Calculated properties

Formula	Space group	Functional	Result
NaYVO4F	C2/m	r2SCAN meta-GGA	electron density of states mass 1.9 m_e; effective density of conduction states at 300 K 6.6e+19 per cm³; distance to the next conduction band 0.32 eV; hole mass 9.0 m_e; hole density of states mass 21 m_e; effective density of valence states at 300 K 2.4e+21 per cm³
TlZnAlF6	Imma	r2SCAN meta-GGA	electron density of states mass 2.7 m_e; effective density of conduction states at 300 K 1.1e+20 per cm³; distance to the next conduction band 0.48 eV; hole mass 3.7 m_e; hole density of states mass 4.4 m_e; effective density of valence states at 300 K 2.4e+20 per cm³
C24H26Br2Si2	P-1	r2SCAN+rVV10	electron density of states mass 12 m_e; effective density of conduction states at 300 K 1.1e+21 per cm³; distance to the next conduction band 1.29 eV; hole mass 4.6 m_e; hole density of states mass 4.7 m_e; effective density of valence states at 300 K 2.5e+20 per cm³
SrIr4In2Ge4	I-42m	r2SCAN meta-GGA	electron density of states mass 3.0 m_e; effective density of conduction states at 300 K 1.3e+20 per cm³; distance to the next conduction band 0.00 eV; hole mass 0.32 m_e; hole density of states mass 0.52 m_e; effective density of valence states at 300 K 9.4e+18 per cm³
SrCu3O4	Cmmm	r2SCAN meta-GGA	electron density of states mass 5.6 m_e; effective density of conduction states at 300 K 3.3e+20 per cm³; distance to the next conduction band of its spin 0.00 eV; hole mass 1.0 m_e; hole density of states mass 3.9 m_e; effective density of valence states at 300 K 1.9e+20 per cm³
Na5InCl6	C2/m	r2SCAN+rVV10	electron density of states mass 1.1 m_e; effective density of conduction states at 300 K 2.8e+19 per cm³; distance to the next conduction band 0.78 eV; hole mass 4.4 m_e; hole density of states mass 11 m_e; effective density of valence states at 300 K 9.7e+20 per cm³
NiFeGaO4	P4_122	r2SCAN+U	electron density of states mass 5.1 m_e; effective density of conduction states at 300 K 2.9e+20 per cm³; distance to the next conduction band of its spin 0.04 eV; hole mass 3.0 m_e; hole density of states mass 7.6 m_e; effective density of valence states at 300 K 5.2e+20 per cm³
NaUS3	P2_1/m	r2SCAN+rVV10	electron density of states mass 17 m_e; effective density of conduction states at 300 K 1.8e+21 per cm³; distance to the next conduction band of its spin 0.02 eV; hole density of states mass 28 m_e; effective density of valence states at 300 K 3.8e+21 per cm³; distance to the next valence band of its spin 0.04 eV
Ca3SbAs	Cmce	r2SCAN+rVV10	electron density of states mass 0.18 m_e; effective density of conduction states at 300 K 2e+18 per cm³; distance to the next conduction band 1.08 eV; hole mass 0.59 m_e; hole density of states mass 0.96 m_e; effective density of valence states at 300 K 2.3e+19 per cm³
Ba11(CN2)2N6	P42/mnm	r2SCAN meta-GGA	electron density of states mass 0.64 m_e; effective density of conduction states at 300 K 1.3e+19 per cm³; distance to the next conduction band 0.12 eV; hole mass 3.7 m_e; hole density of states mass 5.9 m_e; effective density of valence states at 300 K 3.6e+20 per cm³
ordered In0.25Al0.75As	P-43m	r2SCAN meta-GGA	electron density of states mass 0.90 m_e; effective density of conduction states at 300 K 2.1e+19 per cm³; distance to the next conduction band 0.04 eV; hole mass 0.56 m_e; hole density of states mass 2.4 m_e; effective density of valence states at 300 K 9.1e+19 per cm³
K3PuO4	Cmmm	r2SCAN meta-GGA	electron density of states mass 23 m_e; effective density of conduction states at 300 K 2.8e+21 per cm³; distance to the next conduction band of its spin 0.08 eV; hole mass 7.0 m_e; hole density of states mass 11 m_e; effective density of valence states at 300 K 9.7e+20 per cm³
MgZn2Br6	C2/c	r2SCAN+rVV10	electron density of states mass 0.32 m_e; effective density of conduction states at 300 K 4.6e+18 per cm³; distance to the next conduction band 1.04 eV; hole mass 1.8 m_e; hole density of states mass 3.4 m_e; effective density of valence states at 300 K 1.6e+20 per cm³
La5Ti4O15	P21/c	r2SCAN+U	electron density of states mass 5.7 m_e; effective density of conduction states at 300 K 3.4e+20 per cm³; distance to the next conduction band of its spin 0.00 eV; distance to the conduction bottom of the other spin 0.12 eV; hole mass 1.8 m_e; hole density of states mass 1.7 m_e
LuAgO2	P6_3/mmc	r2SCAN meta-GGA	electron density of states mass 0.59 m_e; effective density of conduction states at 300 K 1.1e+19 per cm³; distance to the next conduction band 1.23 eV; hole mass 2.1 m_e; hole density of states mass 7.5 m_e; effective density of valence states at 300 K 5.2e+20 per cm³
CaLuCuSeS2	Cmcm	r2SCAN meta-GGA	electron density of states mass 0.96 m_e; effective density of conduction states at 300 K 2.4e+19 per cm³; distance to the next conduction band 0.36 eV; hole mass 1.0 m_e; hole density of states mass 2.0 m_e; effective density of valence states at 300 K 6.9e+19 per cm³
Ag2V3PoS6	P-62m	r2SCAN meta-GGA	electron density of states mass 2.6 m_e; effective density of conduction states at 300 K 1e+20 per cm³; distance to the next conduction band of its spin 0.36 eV; hole mass 1.1 m_e; hole density of states mass 2.1 m_e; effective density of valence states at 300 K 7.6e+19 per cm³
Cu2Cr3TaS8	Pmna	r2SCAN meta-GGA	electron density of states mass 0.69 m_e; effective density of conduction states at 300 K 1.4e+19 per cm³; distance to the next conduction band of its spin 0.12 eV; hole mass 0.65 m_e; hole density of states mass 0.88 m_e; effective density of valence states at 300 K 2.1e+19 per cm³
SbAsTe3	C2/m	r2SCAN+rVV10	electron density of states mass 0.61 m_e; effective density of conduction states at 300 K 1.2e+19 per cm³; distance to the next conduction band 0.11 eV; hole mass 0.22 m_e; hole density of states mass 0.39 m_e; effective density of valence states at 300 K 6.2e+18 per cm³
Rb2UTe3	C2/m	r2SCAN+rVV10	electron density of states mass 12 m_e; effective density of conduction states at 300 K 1e+21 per cm³; distance to the next conduction band of its spin 0.02 eV; hole mass 4.0 m_e; hole density of states mass 6.2 m_e; effective density of valence states at 300 K 3.9e+20 per cm³
TlSrLaBr6	P-31c	r2SCAN+rVV10	electron density of states mass 39 m_e; effective density of conduction states at 300 K 6.2e+21 per cm³; distance to the next conduction band 0.00 eV; hole mass 0.83 m_e; hole density of states mass 0.79 m_e; effective density of valence states at 300 K 1.8e+19 per cm³
Rb2CaCd2O4	C2/m	r2SCAN meta-GGA	electron density of states mass 0.48 m_e; effective density of conduction states at 300 K 8.4e+18 per cm³; distance to the next conduction band 2.29 eV; hole mass 3.2 m_e; hole density of states mass 5.1 m_e; effective density of valence states at 300 K 2.9e+20 per cm³
Na2PdIn2O6	C2/m	r2SCAN meta-GGA	electron density of states mass 6.0 m_e; effective density of conduction states at 300 K 3.7e+20 per cm³; distance to the next conduction band 0.25 eV; hole mass 3.6 m_e; hole density of states mass 9.9 m_e; effective density of valence states at 300 K 7.8e+20 per cm³
C18H15BrNO3P	P-1	r2SCAN+rVV10	electron density of states mass 6.9 m_e; effective density of conduction states at 300 K 4.6e+20 per cm³; distance to the next conduction band 0.01 eV; hole mass 34 m_e; hole density of states mass 9.4 m_e; effective density of valence states at 300 K 7.2e+20 per cm³
LaRhTe	F-43m	r2SCAN+rVV10	electron density of states mass 1.6 m_e; effective density of conduction states at 300 K 5.2e+19 per cm³; distance to the next conduction band 0.91 eV; hole mass 0.33 m_e; hole density of states mass 1.0 m_e; effective density of valence states at 300 K 2.5e+19 per cm³
Ca2Al2Se5	P-3m1	r2SCAN+rVV10	electron density of states mass 0.25 m_e; effective density of conduction states at 300 K 3.1e+18 per cm³; distance to the next conduction band 0.26 eV; hole mass 1.1 m_e; hole density of states mass 2.3 m_e; effective density of valence states at 300 K 8.9e+19 per cm³
LiTaRuSi	F-43m	r2SCAN meta-GGA	electron density of states mass 0.74 m_e; effective density of conduction states at 300 K 1.6e+19 per cm³; distance to the next conduction band 1.40 eV; hole mass 0.63 m_e; hole density of states mass 2.5 m_e; effective density of valence states at 300 K 1e+20 per cm³
Cs4RbK3H8	R-3m	r2SCAN+rVV10	electron density of states mass 0.67 m_e; effective density of conduction states at 300 K 1.4e+19 per cm³; distance to the next conduction band 0.02 eV; hole mass 1.0 m_e; hole density of states mass 1.2 m_e; effective density of valence states at 300 K 3.3e+19 per cm³
Sr2UNpS6	P2_1/c	r2SCAN+rVV10	electron density of states mass 1.9 m_e; effective density of conduction states at 300 K 6.6e+19 per cm³; distance to the next conduction band of its spin 0.01 eV; distance to the conduction bottom of the other spin 1.01 eV; hole mass 20 m_e; hole density of states mass 11 m_e
Fr4Ca3Cl10	I4/mmm	r2SCAN+rVV10	electron density of states mass 0.50 m_e; effective density of conduction states at 300 K 8.8e+18 per cm³; distance to the next conduction band 0.45 eV; hole mass 6.2 m_e; hole density of states mass 10 m_e; effective density of valence states at 300 K 8.2e+20 per cm³
RbBiCr2O8	Pnna	r2SCAN meta-GGA	electron density of states mass 3.7 m_e; effective density of conduction states at 300 K 1.8e+20 per cm³; distance to the next conduction band 0.00 eV; hole mass 3.6 m_e; hole density of states mass 3.7 m_e; effective density of valence states at 300 K 1.8e+20 per cm³
TlGaUCl6	P-31c	r2SCAN+U	electron density of states mass 14 m_e; effective density of conduction states at 300 K 1.4e+21 per cm³; distance to the next conduction band of its spin 0.00 eV; distance to the conduction bottom of the other spin 0.91 eV; hole mass 1.5 m_e; hole density of states mass 0.90 m_e